Calculated properties

compound & space group & system & functional & remark & result \\
\hline
trigonal Fe$_2$ScF$_9$ & P$\bar{3}$m1, trigonal & (01$\bar{1}$1) surface, outermost layer half a layer of F, subsurface Fe$_2$ScF$_6$, from the bulk band edges & HSE06 & - & surface electron affinity 6.26 eV \\
monoclinic Tl$_3$PrY$_2$Te$_6$ & C2/m, monoclinic & - & HSE06 & 4f levels left out & calculated least direct gap 1.69 eV; calculated band gap with spin-orbit coupling 0.87 eV; calculated least direct gap with spin-orbit coupling 1.49 eV \\
monoclinic CsK$_2$InCl$_4$ & P2/m, monoclinic & - & r2SCAN+rVV10 & - & electron density of states mass 0.76 m_e; effective density of conduction states at 300 K 1.7e+19 per cm³; distance to the next conduction band 0.85 eV; hole mass 5.2 m_e; hole density of states mass 7.9 m_e; effective density of valence states at 300 K 5.5e+20 per cm³ \\
cubic PdGe$_2$ & Fm$\bar{3}$m, cubic & - & r2SCAN & - & mean phonon frequency (Pd) 111 cm-1; mean phonon frequency (Ge) 138 cm-1 \\
tetragonal Fe$_4$Ni$_{15}$Sb & P4/mmm, tetragonal & - & r2SCAN & - & states at the Fermi level 0.58 per eV per atom \\
monoclinic Sb$_2$CNH$_3$F$_{14}$ & P2$_1$/m, monoclinic & - & r2SCAN+rVV10 & - & electron mass (at 8° from [10−1]) 1.0 m_e; electron mass (along b) 1.1 m_e; electron mass (at 21° from [101]) 1.4 m_e \\
triclinic C$_{13}$H$_5$ClO$_9$Ru$_3$ & P$\bar{1}$, triclinic & - & r2SCAN+rVV10 & - & energy above hull 247 meV/atom; cohesive energy 5.61 eV/atom; density 2.54 g/cm³ \\
tetragonal V$_3$ON$_3$ & I$\bar{4}$, tetragonal & - & r2SCAN & - & density 5.14 g/cm³; energy above competing phases 124 meV/atom; cohesive energy 5.88 eV/atom; states at Fermi level 0.29 per eV per atom \\
a-Al–Sr–Zr–O (33.3 at.% Al, 5.3 at.% Sr, 2 at.% Zr and 59.3 at.% O) & - & - & r2SCAN+rVV10 & a learned potential made the glass; this method failed its lab check; its conductivities tend to be low & Allen-Feldman thermal conductivity (600 K) 1.44 W/(m K) \\
Ca2TaN3 & Cmce & - & r2SCAN & - & field gradient Vzz (Ta) -27.6 ×10²¹ V/m²; field gradient's asymmetry (Ta) 0.74; quadrupole coupling size (Ta) 2113 MHz; highest NQR line (Ta) 426 MHz \\
Ti3O5(OH)2 & C2/m & - & r2SCAN+rVV10 & - & mean electron effective mass 3.20 m_e \\
Cs2TeO2F4 & C2/m & - & r2SCAN shifted to the HSE06 gap & - & refractive index at long wavelengths 1.59; electronic permittivity 2.51; refractive index at 589 nm 1.60; birefringence at long wavelengths 0.095; birefringence at 589 nm 0.101; Abbe number 59 \\